r²SCAN gives Cu2GaBS4 (I-4) a max. EO coefficient rij of 2.15 pm/V, a maximum electro-optic figure of merit n³r of 44.2 pm/V and a highest n³r normalized by the relative permittivity in the field direction of 4.66 pm/V.
r²SCAN predicts that a randomly substituted solid solution of Zn0.25Ni0.75Pt (P4/mmm) has an energy of mixing of 9.7 meV per atom, a regular-solution interaction parameter of 0.103 eV per shared site, a total spin moment per atom of 0.48 Bohr magnetons per atom, a crystal density of 15.8 g/cm3 and a V/V_Vegard − 1 of 0.4 %.
r2SCAN with HSE06 band edges gives a GdSi contact on Si(100), with segregated Pd (remark: this method failed its lab check; 4f levels left out) an n-type barrier height of 0.38 eV and a p-type barrier height of 0.74 eV.
r2SCAN with HSE06 band edges gives a tin vacancy in Zn2Sn2AsP3 (C2) (in the growth that favours it most) (remark: further charges may be stable) a formation energy (charge +2, Fermi level at VBM) of 1.65 eV, a formation energy (charge +1, Fermi level at VBM) of 1.82 eV, a formation energy (charge 0, Fermi level at VBM) of 1.85 eV, a formation energy (charge -1, Fermi level at VBM) of 3.65 eV, a formation energy (charge -2, Fermi level at VBM) of 4.97 eV and a formation energy (charge -3, Fermi level at VBM) of 6.42 eV.